First-principles data

[r2SCAN+U] MgSc2V2O8 [C2]: elastic constant (C11) = 281 GPa, elastic constant (C12) = 65.3 GPa, elastic constant (C13) = 88.1 GPa, elastic constant (C22) = 129 GPa, elastic constant (C23) = 78.2 GPa, elastic constant (C33) = 242 GPa
[r2SCAN+rVV10] MgInSb [Pnma, #62]: elastic constant (C11) = 54.4 GPa, elastic constant (C12) = 23.3 GPa, elastic constant (C13) = 30.2 GPa, elastic constant (C22) = 57.3 GPa, elastic constant (C23) = 25.7 GPa, elastic constant (C33) = 57.4 GPa
[DFT-r2SCAN] Y3AgAl3 [C2/m, #12]: elastic constant (C46) = 2.3 GPa
[DFT-r2SCAN] Ta2B (ditantalum boride) [I4/mcm, #140]: elastic constant (C11) = 527 GPa, elastic constant (C12) = 103 GPa, elastic constant (C13) = 156 GPa, elastic constant (C33) = 463 GPa, elastic constant (C44) = 202 GPa, elastic constant (C66) = 202 GPa